DFT results

r²SCAN run on Fe3B (space group Cmcm) finished: resistivity × MFP, worst axis = 12.1 ×10⁻¹⁶ Ω m², charge-current spin polarization Pj = 65 %
HSE06 run on PbTiO3 (space group P2/c), (100) surface, ending in half a plane of Pb over O, from the bulk band edges finished: VBM depth below vacuum = 5.5 eV [lab value: PbTiO3 (P4mm): surface ionisation energy = 6.9 eV (valence band maximum relative to vacuum)]
r²SCAN run on CaRuPb2O6 (space group R-3) finished: net spin moment = 0.2 Bohr magnetons per atom
r²SCAN run on Y6As5S (space group C2/m) finished: C44 = 72.0 GPa, C55 = 71.5 GPa, C66 = 58.8 GPa, C15 = -17.4 GPa, C25 = 18.1 GPa, C35 = 0.5 GPa
r2SCAN+rVV10 run on CsNaSe (space group P4/nmm) finished: gravimetric heat capacity at constant volume (298 K) = 0.310 J g⁻¹ K⁻¹
the Bethe-Salpeter equation (on r2SCAN's bands) run on Mg2GeS4 (space group Pnma) finished: Eb^BSE (lowest singlet exciton) = 0.412 eV, exciton singlet–triplet splitting = 182.8 meV, energy of the first non-dark singlet exciton relative to the lowest singlet = 205 meV
SevenNet-0 (machine-learned potential) run on Ga3NAsSb (space group Imm2) finished: isotropic shear modulus μ (Hill approximation) = 15.46 GPa, Young's modulus E in the Hill approximation = 42.24 GPa, isotropic Poisson ratio (VRH) = 0.366, Vickers hardness HV from an empirical formula = 2.335 GPa, longitudinal wave speed cL in a polycrystal = 3.629 km/s, polycrystalline transverse sound velocity = 1.670 km/s
r2SCAN shifted to the HSE06 gap run on KCaCuH4 (space group P21/m) finished: static refractive index n(0) = 1.89, optical dielectric constant = 3.59, refractive index at 589 nm = 1.97, optical anisotropy Δn in the long-wavelength limit = 0.066, Δn(589 nm) = 0.084, Abbe number Vd = 15
r²SCAN run on LiPdGa (space group P-3m1) finished: D(EF) = 0.29 per eV per atom
r2SCAN+rVV10 run on Fr3CuCl5 (space group I4/mcm) finished: formation energy from the elements = -1.8 eV/atom
r²SCAN run on Y3Cu4Sn4 (space group Immm), 119Sn Mössbauer spectrum finished: site-averaged isomer shift δIS (CaSnO3 or SnO2 reference) = 1.67 mm/s
r²SCAN run on Sc3Zr3CuTe2 (space group P-62m) finished: abs. cross section per particle volume (small sphere in water, 400–700 nm) = 16 μm²/μm³, abs. cross section per particle volume (small sphere in water, 700–1350 nm) = 4.3 μm²/μm³
r2SCAN+rVV10 run on InGaO3 (10-12) grown on ScPtSb (110) finished: ideal work of separation (W_sep) = 1.76 J m-2, d_min (film–substrate) = 1.94 Å, interface dipole potential = 1.37 eV
r2SCAN+rVV10 run on MnZrSe4 (space group C2/m) finished: C11 = 34.2 GPa, C12 = 21.6 GPa, C13 = 24.6 GPa, C22 = 108 GPa, C23 = 16.8 GPa, C33 = 76.9 GPa
r²SCAN run on Fe6NiPt5 (space group Immm) finished: modulus of rigidity (G) = 82.5 GPa, Young's modulus E = 219 GPa, Poisson's ratio = 0.33, crystal density = 14 g/cc, bulk modulus −V(∂P/∂V) = 212 GPa, elastic anisotropy (universal index) = 0.95
EAM (force field) run on MoNi2 (space group P6/mmm) finished: minimum optical phonon frequency ω_min at the Γ point (imaginary modes negative) = -28.14 cm^-1
r²SCAN run on Sr2RuH6 (space group Fm-3m), at T = 300 K finished: frequency ω at which the normalized cumulative κL of 100 nm grains reaches 50% = 95 cm^-1, frequency ω at which the normalized cumulative κL of 100 nm grains reaches 90% = 144 cm^-1
r²SCAN run on Ti2NiPt2CuAl2 (space group P-4m2) finished: mean Bader charge on titanium atoms = 1.51 e, mean Bader charge on nickel atoms = -0.73 e, mean Bader charge on platinum atoms = -2.65 e, mean Bader charge on copper atoms = -0.57 e, mean Bader charge on aluminum atoms = 1.78 e
r²SCAN run on PtAsP (space group P213), (100) surface plane finished: VBM depth below vacuum = 5.4 eV
r²SCAN run on Sc2RuZn (space group P4/mmm) finished: mean Bader charge on scandium atoms = 1.49 e, mean Bader charge on ruthenium atoms = -1.84 e, mean Bader charge on zinc atoms = -1.13 e
r²SCAN run on fcc ScH3 finished: unscreened plasma frequency = 2.65 eV, √⟨v_F²⟩ = 2.93 ×10⁵ m/s, product of electrical resistivity ρ and carrier mean free path λ = 27.1 ×10⁻¹⁶ Ω m²
r2SCAN with spin–orbit coupling run on albite (NaAlSi3O8), n-type carriers finished: S at carrier concentration 1e+18 cm⁻³ and T = 600 K = -493 μV K⁻¹, S at carrier concentration 1e+19 cm⁻³ and T = 600 K = -297 μV K⁻¹, S at carrier concentration 1e+20 cm⁻³ and T = 600 K = -122 μV K⁻¹
r²SCAN run on NiPd5 (space group P-62m) (remark: doubtful: two programs disagree under PBEsol) finished: average DOS within approximately ±0.2 eV of the Fermi level = 1.206 states/eV per atom, maximum spin magnetic moment on a single atom = 1.183 μB
r2SCAN+SOC run on ScTiP2 (space group R-3m) finished: average DOS within approximately ±0.2 eV of the Fermi level = 0.512 states/eV per atom, average Fermi velocity = 4.380 10⁵ m/s
r2SCAN+rVV10 run on K2LiGeCl5 (space group Cmc21) finished: energy separation between the two highest valence bands = 0.13 eV
r2SCAN+rVV10 run on monocarboaluminate (Ca4Al2(CO3)(OH)12·5H2O) finished: electron band mass = 0.56 m_e
r2SCAN+rVV10 run on CsRb2Bi (space group Fm-3m) (remark: without LO-TO splitting) finished: maximum zone-center phonon frequency (no LO-TO splitting) = 75 cm^-1
r²SCAN run on MgCr2Cl6 (space group C2/m) (remark: doubtful: it includes the strain energy of another functional's geometry) finished: formation energy from the elements = -1.6 eV/atom
r2SCAN+U run on weberite-type Ag2MgCrF7 finished: K/μ = 2.77, longitudinal elastic wave velocity (vl) = 4.95 km/s, transverse wave speed cT = 2.44 km/s, mean sound velocity vm = 2.74 km/s, Debye temperature (ΘD) = 347 K, minimum lattice thermal conductivity κ_min = 0.99 W m⁻¹ K⁻¹
r²SCAN run on BaRhIn4 (space group Pmma) finished: resistivity × MFP, worst axis = 37.4 ×10⁻¹⁶ Ω m²
r²SCAN run on Cu2CoSiS4 (space group I-42m), at T = 600 K finished: κ_lat = 4.1 W m⁻¹ K⁻¹, lattice thermal conductivity κl in the absence of isotopic disorder = 4.1 W m⁻¹ K⁻¹, lattice thermal conductivity including grain-boundary scattering (100 nm grains) = 2.4 W m⁻¹ K⁻¹, phonon thermal diffusivity = 1.8 mm²/s, volumetric heat capacity at constant volume = 2.27 MJ/(m³ K), mode-heat-capacity-weighted average anharmonic linewidth as a percentage of frequency = 4.5
r²SCAN run on Fe2AuAl (space group I4/mmm) finished: formation energy from the elements = -0.2 eV/atom